Ra3OsO6 (I4/m, No. 87), Mössbauer hyperfine parameters of 189Os
functional: r²SCAN
Os isomer shift relative to a ¹⁸⁹Ir source: -1.03 mm/s

NdOsSi3 (I4mm, No. 107), Mössbauer hyperfine parameters of 189Os
functional: r²SCAN
Os isomer shift relative to a ¹⁸⁹Ir source: -0.49 mm/s